First-principles data

AuPdRhSn (Pmmm) by r²SCAN → unscreened intraband plasma energy 2.64 eV, lowest bare plasma energy over all polarisations 2.20 eV, localised surface plasmon Q factor (−ε1/ε2) for 633 nm light 0.16, solar energy absorption of an opaque layer 40 %, daylight transmittance of a 10 nm film 24 %, spectral width of the hyperbolic regime 0.00 eV
AuBiZr₆ (I4/mmm) by r²SCAN → Zr 4d orbital occupancy per atom 3.1, EF-referenced center of mass of the occupied Zr 4d partial DOS -1.27 eV, Au 5d orbital occupancy per atom 9.5, EF-referenced center of mass of the occupied Au 5d partial DOS -4.86 eV, Bi 6s orbital occupancy per atom 1.6, EF-referenced center of mass of the occupied Bi 6s partial DOS -11.68 eV
HgC₄N₂H₄Br₂ (C2/m), (100) surface plane, 6.0 Å thick layer by LDA → valence band maximum below the vacuum level 5.89 eV
Er₂MgSe₄ (Fd3̄m), F substituting for Se by r2SCAN+rVV10 with HSE06 band edges (remark: 4f levels left out) → (0/+1) CTL above the VBM 2.15 eV, (0/+1) CTL below the CBM 0.03 eV
CaIrSn (Pnma) by r²SCAN → DOS(EF) 0.52 per eV per atom
GaMg₂N₄P (Pmn2₁), N-on-Ga antisite by r2SCAN with HSE06 band edges → (+1/+2) CTL above the VBM 0.77 eV, (+1/+2) CTL below the CBM 3.28 eV, (0/+1) CTL above the VBM 0.92 eV, (0/+1) CTL below the CBM 3.13 eV, (-1/0) CTL above the VBM 2.13 eV, (-1/0) CTL below the CBM 1.92 eV
half-Heusler GdPtSb, (100) surface plane, terminated by a half-occupied layer of Pt over GdSb by r²SCAN → E_vac − EF 3.74 eV
Be2(BO3)(OH) (Pbca) by r²SCAN → root-mean-square displacement of beryllium atoms along a at 298 K 0.068 Å, √⟨u_b²⟩ of Be at 298 K 0.077 Å, Be c-axis RMS displacement at 298 K 0.076 Å, root-mean-square displacement of hydrogen atoms along a at 298 K 0.146 Å, √⟨u_b²⟩ of H at 298 K 0.142 Å, H c-axis RMS displacement at 298 K 0.144 Å